First-principles data

compound, space group, system, theory, remark, result, observed
zinc metatitanate, "R-3c, No. 167", electrons in the conduction band, r²SCAN + spin-orbit coupling, -, highest power factor over relaxation time (300 K) 41 ×10¹⁰ W/(m K² s); highest power factor over relaxation time (600 K) 76 ×10¹⁰ W/(m K² s); highest power factor over relaxation time (900 K) 96 ×10¹⁰ W/(m K² s), -
ZnGa7, Fm-3m, -, r2SCAN meta-GGA, -, colour CIELAB (L*) 98; colour CIELAB (a*) 0.00; colour CIELAB (b*) 0.00; colour CIELAB (C*) 0.00, -
copper aluminium disulphide, "P-4m2, No. 115", "sulfur self-interstitial (S_i), at the chemical potential limit most favorable to the defect", r²SCAN with HSE06 band edges, further charges may be stable, formation energy with Fermi level at valence band top (charge 0) 2.56 eV; formation energy with Fermi level at valence band top (charge -1) 4.69 eV; formation energy with Fermi level at valence band top (charge -2) 6.66 eV, -
Pd5CuIn2, "Pbam, No. 55", -, r2SCAN meta-GGA, -, mean Bader charge (Pd) -0.36 e; mean Bader charge (Cu) 0.17 e; mean Bader charge (In) 0.82 e, -
monoclinic hafnium(IV) oxide, -, 600 K, r2SCAN meta-GGA, -, lattice thermal conductivity 6.0 W/(m K); isotopically pure lattice thermal conductivity 6.0 W/(m K); lattice thermal conductivity in 100 nm grains 4.8 W/(m K); lattice thermal diffusivity 1.8 mm²/s; isochoric heat capacity 3.31 MJ/(m³ K); heat capacity weighted anharmonic linewidth percent of frequency 3.2, -
PdPt5Fe2, "I4/mmm, No. 139", -, HSEsol, not the ground state, volume 14.3 Å³/atom, -
Y5Pd2Au, "I4/mcm, No. 140", -, r2SCAN meta-GGA, -, states at the Fermi level 0.86 per eV per atom, -
trirutile zinc tantalate, -, tantalum on the zinc site (TaZn), r²SCAN with HSE06 band edges, -, transition level above valence band (+3/+2) 3.65 eV; transition level below conduction band (+3/+2) 0.82 eV, -
La4Al3O10, "I4/mmm, No. 139", -, r2SCAN meta-GGA, -, bulk modulus 195 GPa, -
InGa2AlO6, "C2/c, No. 15", -, r²SCAN+rVV10, -, net moment 0.00 μB/atom, -
amorphous Hf84Mg16 oxide, -, -, r²SCAN+rVV10, a learned potential made the glass; this method failed its lab check; its conductivities tend to be low, Allen-Feldman thermal conductivity (100 K) 0.407 W/(m K); Allen-Feldman thermal conductivity (150 K) 0.567 W/(m K); Allen-Feldman thermal conductivity (200 K) 0.691 W/(m K); Allen-Feldman thermal conductivity (250 K) 0.781 W/(m K); Allen-Feldman thermal conductivity (400 K) 0.928 W/(m K); Allen-Feldman thermal conductivity (500 K) 0.973 W/(m K), -
MnGe2Se4, "R-3m, No. 166", 600 K, r²SCAN+rVV10, -, cubic forces at classical thermal displacements percent of harmonic 29; four phonon percent of heat carrying phonons scattering 18; tunnelling percent of conductivity 8, -
Na2NbSe3, P-1, -, r²SCAN+rVV10, -, density 4.62 g/cm³; energy above competing phases 48 meV/atom; cohesive energy 3.98 eV/atom, -
hexagonal Mn5Si3, "P6_3/mcm, No. 193", -, PBE+D3, -, lattice constant a 6.705 Å; lattice constant c 4.589 Å, "a = 6.912, c = 4.812 Å"
Immm CsO(010) covered by P-6m2 GaSe(0001), -, -, r²SCAN+rVV10 with HSE06 band edges, -, valence offset (film less substrate) -0.89 eV; conduction offset (film less substrate) -2.34 eV, -
(201)-oriented Pt3Ga surface, "P4/mbm, No. 127", -, r2SCAN meta-GGA, -, work function 5.10 eV, -
Ag2CdSiTeSe3, "Cm, No. 8", silicon monovacancy (VSi), r²SCAN+rVV10 with HSE06 band edges, -, transition level above valence band (+2/0) 0.27 eV; transition level below conduction band (+2/0) 0.94 eV, -
C14H18O2, P-1, -, r²SCAN+rVV10, -, gap slope with pressure -110 meV/GPa; calculated gap slope with log volume 1.33 eV; calculated least direct gap slope with log volume 1.36 eV; hydrostatic bulk modulus 12.1 GPa, -
CsLuSe2, "R-3m, No. 166", 300 K, r²SCAN+rVV10, -, frequency below which heat is carried in 100 nm grains (50%) 52 cm-1; frequency below which heat is carried in 100 nm grains (90%) 110 cm-1, -
Zr3Ni8Zn, "R3m, No. 160", -, r2SCAN meta-GGA, -, elastic constant (C11) 299 GPa; elastic constant (C12) 132 GPa; elastic constant (C13) 116 GPa; elastic constant (C33) 306 GPa; elastic constant (C44) 66.3 GPa; elastic constant (C14) -8.6 GPa, -
BaLaGa3O7, "Cmm2, No. 35", 300 K, r2SCAN meta-GGA, -, frequency below which heat is carried in 100 nm grains (50%) 58 cm-1; frequency below which heat is carried in 100 nm grains (90%) 351 cm-1, -
(100)-oriented Sc4C2As surface, "Cmcm, No. 63", Sc4C2As termination above Sc4C2As, r2SCAN meta-GGA, -, surface energy 1.84 J/m2, -
ScTaFeCo, "F-43m, No. 216", -, r2SCAN meta-GGA, -, permittivity at 633 nm (ε1) 11; permittivity at 633 nm (ε2) 26, -
WMoTe2Se2, P-6m2, at 300 K, r²SCAN+rVV10, -, median speed (heat carriers along the best direction) 2.1 km/s; median lifetime (heat carriers along the best direction) 37 ps, -
C4H6FO6Tb, "C2/m, No. 12", -, r²SCAN+rVV10, 4f levels left out, energy above hull 132 meV/atom; density 3.21 g/cm³, -
ZrCoP, "Pnma, No. 62", -, HSE06 + spin-orbit coupling, -, "undoped Seebeck coefficient (a, 300 K) 29 μV/K; undoped Seebeck coefficient (a, 600 K) 46 μV/K; undoped Seebeck coefficient (a, 900 K) 36 μV/K; undoped Seebeck coefficient (b, 300 K) -20 μV/K; undoped Seebeck coefficient (b, 600 K) -28 μV/K; undoped Seebeck coefficient (b, 900 K) -32 μV/K", -
Ca2CuIn, I4/mcm, -, r2SCAN meta-GGA, -, net moment 0.00 μB/atom, -
"P42/m PdS(101) on I41/amd HfSiO4(101), fit 2", -, -, r²SCAN+rVV10, -, work of separation 0.952 J/m²; shortest distance across 2.08 Å; interface dipole 0.0224 eV, -
RhSeF, "C2/m, No. 12", -, r²SCAN+rVV10 and r²SCAN, -, hole Frohlich coupling 1.48; hole polaron binding 61 meV; hole polaron mass 4.5 m_e; mean longitudinal polar phonon 40 meV, -
AcTcPO, P4/nmm, -, r2SCAN meta-GGA, -, states at Fermi level with spin-orbit coupling 0.50 per eV per atom, -
Ba2ZrVS6, "Fm-3m, No. 225", -, r2SCAN meta-GGA, -, magnetisation 0.052 T; spin polarisation at Fermi level 63 %, -
scandium digermanide, "Cmcm, No. 63", -, PET-OMat-S (machine-learned potential), -, lowest optical phonon at the zone centre (negative if imaginary) 86.78 cm⁻¹, -